Computed values

* PmAgCsCl₅ (C2/c, no. 15): r2SCAN+rVV10 energy separation ΔE to the next valence band 0.10 eV